Computed values

Task: estimate the r2SCAN, at 300 K with vibrations result for PdTl intermetallic [P6₃/mmc, No. 194].
Answer: equilibrium volume at 300 K (r2SCAN + phonons) 21.97 Å3/atom

Q: What does r2SCAN, at 300 K with vibrations give for scandium niobium gallium carbide (ScNbGaC) [P-6m2, No. 187]?
A: The equilibrium volume at 300 K (r2SCAN + phonons) is 15.58 Å3/atom.

Q: What does r2SCAN, at 300 K with vibrations give for Ga2SiO5 [Pnnm]?
A: The equilibrium volume at 300 K (r2SCAN + phonons) is 11.78 Å3/atom.

Task: estimate the r2SCAN, at 300 K with vibrations result for barium indium oxide (BaInO₃) [Pm-3m, No. 221].
Answer: equilibrium volume at 300 K (r2SCAN + phonons) 15.42 Å3/atom

Task: estimate the r2SCAN, at 300 K with vibrations result for silver zinc aluminum sulfide (AgZn₂AlS₄) [I-42m, No. 121].
Answer: equilibrium volume at 300 K (r2SCAN + phonons) 20.55 Å3/atom